Computed values

Task: estimate the r2SCAN result for monoclinic NiAgSb₄ (P2₁/c, monoclinic).
Answer: occupation n_3d per Ni atom 8.9, centre of gravity of the occupied Ni 3d states with respect to the Fermi energy -2.41 eV, occupation n_4d per Ag atom 9.7, centre of gravity of the occupied Ag 4d states with respect to the Fermi energy -5.53 eV, occupation n_5s per Sb atom 1.8 and centre of gravity of the occupied Sb 5s states with respect to the Fermi energy -9.31 eV

Task: estimate the r2SCAN result for Ca2IrCu3Ge4 (P-4m2).
Answer: occupation n_4p per Ge atom 3.3 and centre of gravity of the occupied Ge 4p states with respect to the Fermi energy -3.47 eV

Task: estimate the r2SCAN result for tetragonal Y₂CuZn₃Ga₄ (P-4m2, tetragonal).
Answer: occupation n_4d per Y atom 2.3, centre of gravity of the occupied Y 4d states with respect to the Fermi energy -2.31 eV, occupation n_3d per Cu atom 9.7, centre of gravity of the occupied Cu 3d states with respect to the Fermi energy -3.23 eV, occupation n_3d per Zn atom 9.9 and centre of gravity of the occupied Zn 3d states with respect to the Fermi energy -7.77 eV

Q: What does r2SCAN+rVV10 give for monoclinic ordered TlBr₀.₇₅Cl₀.₂₅ (P2/c, monoclinic)?
A: The occupation n_6s per Tl atom is 1.9, the centre of gravity of the occupied Tl 6s states with respect to the top of the valence band is -3.88 eV, the occupation n_6p per Tl atom is 0.8, the occupation n_4p per Br atom is 5.4, the centre of gravity of the occupied Br 4p states with respect to the top of the valence band is -2.04 eV and the occupation n_3p per Cl atom is 5.4.

Task: estimate the r2SCAN result for cubic V₆RhSn (Pm-3, cubic).
Answer: occupation n_3d per V atom 4.0, centre of gravity of the occupied V 3d states with respect to the Fermi energy -1.68 eV, occupation n_4d per Rh atom 8.2, centre of gravity of the occupied Rh 4d states with respect to the Fermi energy -3.56 eV, occupation n_5s per Sn atom 1.3 and centre of gravity of the occupied Sn 5s states with respect to the Fermi energy -8.96 eV